{"compound": "YAg(100) deposited on CaSO₄(010)", "method": "r²SCAN+rVV10 with HSE06 band edges", "remark": "this method failed a lab check: a barrier's change between two metals on one substrate", "electron Schottky barrier [eV]": 1.91, "hole Schottky barrier [eV]": 6.31}
{"compound": "U₂NiCdSn₂", "space_group": "P6̄m2", "method": "PET-OMat-S (machine-learned potential)", "elastic stiffness coefficient c44 [GPa]": 60.16, "ν_VRH": 0.305, "polycrystalline P-wave velocity [km/s]": 3.418, "shear sound speed (polycrystalline) [km/s]": 1.812, "Debye characteristic temperature from elastic data [K]": 216.4}
{"compound": "Ge/ZnTe₀.₃₁₂₅S₀.₆₈₇₅ interface on Ge(110)", "method": "HSE06+SOC", "valence band offset ΔEv (positive if lower in ZnTe0.3125S0.6875) [eV]": 1.170, "computed Eg(Ge) [eV]": 0.716, "computed Eg(ZnS₀.₆₈₇₅Te₀.₃₁₂₅) [eV]": 1.955}
{"compound": "TiSi(001) with a Nb₃Ge(111) overlayer", "method": "r²SCAN+rVV10", "work of interfacial separation [J/m^2]": 3.80, "shortest nearest-neighbour distance across the interface [angstrom]": 2.52, "contact potential difference [eV]": -0.29}
{"compound": "hexagonal MoS₂(0001)/cubic CdSe(111)A heterojunction", "method": "r²SCAN+rVV10 with HSE06 band edges", "valence band offset ΔEv (positive if lower in CdSe) [eV]": -0.46, "conduction band offset ΔEc (positive if lower in CdSe) [eV]": -0.40}
{"compound": "TaSn2", "space_group": "Fddd", "system": "(011) surface", "method": "DFT-LDA", "WF [eV]": 4.43}
{"compound": "TaCoRhPd", "space_group": "Pmmm", "method": "r2SCAN meta-GGA", "magnetic moment [μB per atom]": 0.00}
{"compound": "YMnRuSi₂(001)", "space_group": "I4̄m2", "system": "half a plane of Y termination above Si", "method": "r2SCAN meta-GGA", "scalar surface stress ½ Tr f (positive if tensile) [N/m]": 0.2}
{"compound": "HfAs₂S₂(0001)", "space_group": "R3̄m", "method": "r²SCAN+rVV10", "E_surf [J/m^2]": 0.13}
{"compound": "Ag₂AlF₅", "space_group": "Immm", "method": "HSE06 hybrid DFT", "computed direct gap Eg^dir [eV]": 3.60, "bandgap calculated with spin–orbit coupling (SOC) [eV]": 3.46}
{"compound": "V6WO12", "space_group": "R-3", "method": "HSE06 hybrid DFT", "computed Eg [eV]": 2.05}
{"compound": "LaZn₂Ge₂", "space_group": "I4/mmm", "method": "r2SCAN meta-GGA", "lanthanum electric field gradient (Vzz) [×10²¹ V/m²]": 5.86, "(Vxx − Vyy)/Vzz at the La site": 0.00, "La NQCC (absolute value) [MHz]": 29.2, "position of the highest-frequency peak in the lanthanum NQR spectrum [MHz]": 6.26, "zinc electric field gradient (Vzz) [×10²¹ V/m²]": -1.34, "(Vxx − Vyy)/Vzz at the Zn site": 0.00}